r2SCAN+rVV10 gives a film of TiN (100) on Li3Sb (110), lattice match 2 a shortest distance across of 1.98 Å and an interface dipole of -1.13 eV.
r2SCAN+rVV10 predicts that a film of AgGaS2 (110) on SiO2 (101) [P41212] has a shortest distance across of 1.81 Å and an interface dipole of -1.95 eV.
r2SCAN+rVV10 predicts that a film of PdAs2 (111) on hexagonal BN (0001) has a shortest distance across of 2.62 Å and an interface dipole of 1.25 eV.
r2SCAN+rVV10 predicts that a film of FeNi (001) on SrTiO3 (100) has a shortest distance across of 1.96 Å and an interface dipole of 0.352 eV.
r2SCAN+rVV10 predicts that a film of Co2MnSi (110) on La2Hf2O7 (110) has a shortest distance across of 1.84 Å and an interface dipole of 1.35 eV.
r2SCAN+rVV10 gives a film of V5Si3 (100) on NbAs (001) a shortest distance across of 2.56 Å.
r2SCAN+rVV10 predicts that I4/mmm TiH2(112) on F-43m TiPtSn(110) has a shortest distance across of 2.18 Å and an interface dipole of -1.33 eV.
r2SCAN+rVV10 gives a film of TiGe2 (010) on Nb2O5 (100), lattice match 2 a shortest distance across of 1.93 Å and an interface dipole of -0.361 eV.
r2SCAN+rVV10 gives a film of ScB12 (100) on TaON (100) a shortest distance across of 1.39 Å and an interface dipole of -0.329 eV.
r2SCAN+rVV10 predicts that a film of ScS (100) on GaAs (100) has a shortest distance across of 2.72 Å and an interface dipole of -1.27 eV.
r2SCAN+rVV10 gives a film of Bi3Se4 (0001) on SnO (001) a shortest distance across of 3.75 Å and an interface dipole of 0.54 eV.
r2SCAN+rVV10 gives a film of SrTiO3 (100) on As2O5 (100) a shortest distance across of 1.73 Å.
r2SCAN+rVV10 predicts that C2/m Nb6C5(110) on Cmcm Ta3N5(001) has a shortest distance across of 2.08 Å and an interface dipole of 0.03 eV.
r2SCAN+rVV10 predicts that Pnma IrSi(010) on F-43m SiC(111)B has a shortest distance across of 1.87 Å and an interface dipole of -1.12 eV.
r2SCAN+rVV10 gives a film of SmRh (110) on ZnTe (110) a shortest distance across of 2.44 Å and an interface dipole of -0.72 eV.
r2SCAN+rVV10 gives a film of WTe2 (001) on CdAs2 (100) a shortest distance across of 3.01 Å and an interface dipole of -0.06 eV.